Compound & Symmetry & Case & Method & Remark & Result & measured \\
\hline
YFeAl & Imma & - & r²SCAN & the magnetic order is undecided & highest magnetic moment on any atom 2.76 μ_B; magnetic polarization J 0.00 T; magnitude of the spin polarization at the Fermi level 0.00 %; ferromagnetic stabilization energy relative to the lowest competing magnetic order -4 meV per magnetic atom & YFeAl (MgZn2 type, P63/mmc): saturation moment per atom 0.033 μB \\
LaAu3Ge & Cm, monoclinic & - & r²SCAN & - & calculated Eg (with SOC) 0.00 eV & - \\
MgCd3SeTe3 & P3m1, trigonal & -1.5% uniaxial strain parallel to [11-20] & PBEsol & - & calculated energy band gap 0.48 eV & - \\
La7NBr12 & R-3, rhombohedral & - & r2SCAN+rVV10 & - & DOS at EF 0.35 per eV per atom & - \\
Li5ReO5 & C2/m, monoclinic & - & r²SCAN & - & V/N 9.3 Å³/atom & - \\
Mn2Co2NiIrGa2 & P-4m2, tetragonal & - & r²SCAN & - & elastic stiffness constant C11 345 GPa; elastic stiffness constant C12 63.6 GPa; elastic stiffness constant C13 157 GPa; elastic stiffness constant C33 257 GPa; elastic stiffness constant C44 138 GPa; elastic stiffness constant C66 47.5 GPa & - \\
MgZnSe2 & P-4m2, tetragonal & aluminum incorporated on the magnesium sublattice & DD-RSH-CAM & further charges may be stable & (+/0) CTL above the VBM 3.69 eV; (+/0) CTL below the CBM 0.04 eV & - \\
P-3m1 Rb2PtC2 (10-10)/P63mc zinc oxide (11-20) & - & - & r2SCAN+rVV10 with HSE06 band edges & - & VBO (Rb2PtC2 − ZnO) 2.03 eV; CBO (Rb2PtC2 − ZnO) 1.00 eV & - \\
C13H10N2O6 & P-1, triclinic & - & r2SCAN+rVV10 & - & ΔHf -0.21 eV/atom & - \\
ZnIn2GeN4 & Pmn21, orthorhombic & temperature: 300, grain: 20 & Boltzmann equation in PET-MAD, on a structure that the potential relaxed and DFT didn't & - & average phonon thermal conductivity at room temperature from Boltzmann transport with an ML potential 34.58 W/(m K); phonon thermal conductivity in the direction of highest conductivity at room temperature from Boltzmann transport calculations with an ML potential 36.22 W/(m K); smallest eigenvalue of κ_lat (ML potential, phonon BTE, T = 300 K) 32.61 W/(m K); ratio of maximum to minimum directional lattice thermal conductivity at room temperature from the Boltzmann transport equation with a machine learning interatomic potential 1.11; mean lattice contribution to the thermal conductivity at room temperature with all elements monoisotopic (Boltzmann equation, machine-learnt potential) 35.57 W/(m K); mode-averaged relative phonon linewidth ⟨Γ/ω⟩ (MLFF + BTE, 300 K) 0.71 % & - \\
Sr3Ga2SnSi & Imm2, orthorhombic & under +1.5% shear between [001] and [100] & PBEsol & without LO-TO splitting & maximum zone-center phonon frequency (no LO-TO splitting) 275 cm⁻¹ & - \\
VGaAl2 & I-4m2 & - & r²SCAN & - & interband ε2 at 3 eV 21; interband ε2 at 5 eV 23 & - \\
Pm-3m Ni3Ge(110) on F-43m ErNiSb(110) & - & - & r2SCAN+rVV10 with HSE06 band edges & this method failed a lab check: a barrier's change between two metals on one substrate; 4f levels left out & electron barrier height 0.28 eV; hole barrier height 0.12 eV & - \\
CuScOS & P4/nmm, tetragonal & - & r²SCAN & - & hole eff. mass (ab plane) 0.82 m0; effective hole mass along the crystallographic c axis 2.9 m0 & - \\
TiIrGe & P-6m2, hexagonal & - & PET-OMat-S (machine-learned potential) & - & min. optical phonon freq. at Γ (imag. as negative) 104.0 cm⁻¹ & - \\
PdGeSeS2 & C2/m, monoclinic & germanium vacancy defect & r2SCAN+rVV10 with HSE06 band edges & - & number of unpaired electrons in the +2 charge state 0.00; number of unpaired electrons in the +1 charge state 1; number of unpaired electrons in the 0 charge state 0.00; number of unpaired electrons in the -1 charge state 1; number of unpaired electrons in the -2 charge state 0.00 & - \\
Hg4MgS4Se & R3m, rhombohedral & - & MACE-MPA-0 (machine-learned potential) & - & min. optical phonon freq. at Γ (imag. as negative) 19.85 cm⁻¹ & - \\
Sc3VRu4 & P4/mmm, tetragonal & - & r²SCAN & - & ρλ figure of merit along the worst transport axis 22.3 ×10⁻¹⁶ Ω m² & - \\
Ba3CdIrO6 & R-3c, rhombohedral & - & r²SCAN & - & magnetic polarization J 0.066 T & - \\
LaAuCd & P-62m, hexagonal & - & r²SCAN & - & calculated energy band gap 0.00 eV & - \\
Rb2TaF2Br4 & C2/m & - & PBEsol & - & Debye characteristic temperature from elastic data 117.5 K & - \\
HfS2 & R-3m & - & r2SCAN+rVV10 and r2SCAN & - & dimensionless Fröhlich coupling strength for electrons 1.49; electron polaron binding energy 54 meV; electron effective mass including polaronic renormalisation 0.79 m0; αh 1.81; binding energy E_pol of a hole polaron 68 meV; polaron-renormalised hole mass 1.4 m0 & - \\
gamma-TeO2 & - & - & r²SCAN & - & F_vib(50 K) 61 meV/atom; F_vib(100 K) 59 meV/atom; F_vib(200 K) 46 meV/atom; F_vib(298 K) 26 meV/atom; F_vib(600 K) -74 meV/atom; F_vib(1000 K) -261 meV/atom & - \\
non-crystalline SiCaOxNy (Si:Ca = 66:34, O:N = 81:19) & - & - & r2SCAN+rVV10 & a learned potential made the glass & mass density 2.804 g/cm^3; modulus of elasticity 89.9 GPa; average number of nearest neighbors per cation 4.69; average nearest-neighbor bond length 1.985 Å; ΔE_form -2.74 eV/atom & - \\